According to r²SCAN with HSE06 band edges, interstitial Li in moganite (SiO2) (C2/c) (remark: further charges may be stable) has an emission linewidth at 300 K for hole capture by the 0 charge state of 1.15 eV.
At the rev-vdW-DF2 level, a 2D slab of Ni2AsSe2 (two monolayers stacked with a 180° twist, selenium above selenium) shows a work function of 5.4 eV.
According to HSE06, double perovskite LiLa2TaO6 has a calculated energy band gap of 5.6 eV.
At the HSE06 level, AgCuHgSiS4 (I-4) shows a calculated minimum direct band gap of 1.46 eV.
According to r2SCAN, ScAg8Zn4 (No. 139) has a product of resistivity and electron mean free path along the least favourable axis of 12.3 ×10⁻¹⁶ Ω m².
According to r²SCAN+U, BaMn6O12 (C2/m) has an effective mass of holes in the b direction of 13 m0 and an effective hole mass along a direction 3° from the a axis of 31 m0.
According to r²SCAN+U, KMnF4 (P21/c) has a single-axis rms displacement u_rms (K, 298 K) of 0.134 Å, a single-axis rms displacement u_rms (Mn, 298 K) of 0.090 Å and a single-axis rms displacement u_rms (F, 298 K) of 0.133 Å.
At the r2SCAN level, Zr3Zn5 (No. 38) shows a 4d-projected local density of states at the Fermi level per eV per zirconium atom of 0.96 and a 3d-projected local density of states at the Fermi level per eV per zinc atom of 0.012.
At the r2SCAN level, Ti3V3Pd2 (No. 25) shows a calculated energy band gap of 0.0 eV.
At the r2SCAN level, TbAg2Si2 (No. 139) shows an ε2^inter(3 eV) of 14 and an ε2^inter(5 eV) of 9.1.
At the HSE06 level, In3GaN4 (No. 8) shows an E_f of 0.0 eV atom⁻¹.
At the LDA level, TiRhNi2 (I4/mmm) (on the lattice of TiRhCu2) shows a calculated energy band gap of 0.0 eV.